Computed values

CaIrSn (Pnma); r2SCAN meta-GGA; elastic constant (C11) 121 GPa; elastic constant (C12) 67.4 GPa; elastic constant (C13) 73.4 GPa; elastic constant (C22) 142 GPa; elastic constant (C23) 100 GPa; elastic constant (C33) 159 GPa
La2Pd3Al5 (Ibam), (110) face, outermost layer La, subsurface Pd; r2SCAN meta-GGA; work function 3.37 eV
Ti4VB4C3 (P-3m1); r2SCAN meta-GGA; shear modulus 223 GPa; Young's modulus 522 GPa
Mg2MnWO6 (R3), temperature: 600 K; r²SCAN+U; lattice thermal conductivity (a) 3.1 W/(m K); lattice thermal conductivity (b) 3.1 W/(m K); lattice thermal conductivity (c) 2.9 W/(m K)
vanadium diselenide (VSe2) (Pbca), at the lattice parameters of HfSe2; PBEsol+DMFT; largest lasting moment of a d shell in the paramagnet 1.248 μB; largest instantaneous moment of a d shell 2.134 μB; mass enhancement of the quasiparticles 2.547
C9H12N4O3 (P-1); r²SCAN+rVV10; energy above hull 155 meV/atom; cohesive energy 4.80 eV/atom; density 1.52 g/cm³
CuAg2Zn8 (C2/m); r2SCAN meta-GGA; states at the Fermi level 0.21 per eV per atom
AuGa5Te8 (C2); r²SCAN + spin-orbit coupling (remark: The undoped crystal's own electrons and holes change the coefficient by 10 μV/K or more up to 10¹⁸ per cm³ at 300 K, up to 10¹⁹ at 600 K and up to 10²⁰ at 900 K, and the second set's often at heavier doping and lower temperature too. Those values, of which some even have their sign reversed, hang on the gap, and on giving electrons and holes the same relaxation time. r2SCAN usually makes a gap too narrow. HSE06 gives these bands a gap of 0.44 eV); undoped Seebeck coefficient (third, 300 K) -139 μV/K; undoped Seebeck coefficient (third, 600 K) -108 μV/K; undoped Seebeck coefficient (third, 900 K) -91 μV/K